Compound & Symmetry & Functional & Magnetic moment [μB per formula unit] \\
\hline
Rh$_4$CaBa & F$\bar{4}$3m & DFT (r2SCAN) & 1.03 \\